{"formula": "AgCu₂HfSe₄", "sg": "I4̄2m", "xc": "SevenNet-l3i5 (machine-learned potential)", "unit cell volume [Å³]": 395.0, "number of atoms in the cell": 16}
{"formula": "wurtzite ZnSe", "sg": "P63mc", "xc": "PBEsol", "unit cell volume (4 atoms) [Å³]": 89.69}